DFT results

## orthorhombic copper peroxide (CuO2) [Pbca, orthorhombic]
r2SCAN+U results
total magnetic moment per formula unit: 0.00 μB

## monoclinic Cs1 I4 [P21/c, monoclinic]
r2SCAN+rVV10 results
total magnetic moment per formula unit: 0.00 μB

## rhombohedral antimony trichloride (SbCl3) [R-3c, rhombohedral]
DFT (r2SCAN) results
total magnetic moment per formula unit: 0.00 μB

## tetragonal K1 Se4 Tb1 [P4/nbm, tetragonal]
r2SCAN+rVV10 results
remark: 4f moments left out
total magnetic moment per formula unit: 0.00 μB

## tetragonal Co3 Gd2 P4 [P-4m2, tetragonal]
DFT (r2SCAN) results
remark: the magnetic order is undecided
total magnetic moment per formula unit: 14.68 μB

## monoclinic C1 Cr1 N1 Nb1 [C2/m, monoclinic]
DFT (r2SCAN) results
remark: another spin order may be lower
total magnetic moment per formula unit: 2.22 μB

## orthorhombic Ag1 Cu1 F8 Sr2 [Fmmm, orthorhombic]
r2SCAN+D3(BJ) results
remark: another spin order may be lower
total magnetic moment per formula unit: 2.00 μB

## trigonal Mn3 Nb6 O11 [P-3m1, trigonal]
r2SCAN+U results
remark: the magnetic order is undecided
total magnetic moment per formula unit: 0.00 μB

## rhombohedral K1 O2 Sc1 [R-3m, rhombohedral]
DFT (r2SCAN) results
total magnetic moment per formula unit: 0.00 μB

## tetragonal La1 Ni12 [I4/mmm, tetragonal]
DFT (r2SCAN) results
total magnetic moment per formula unit: 7.04 μB

## tetragonal Ba1 Cu1 In1 Mg1 Se4 [I-4, tetragonal]
DFT (r2SCAN) results
total magnetic moment per formula unit: 0.00 μB

## orthorhombic Co2 In1 Nd2 [Cmmm, orthorhombic]
DFT (r2SCAN) results
remark: 4f moments left out
total magnetic moment per formula unit: 0.00 μB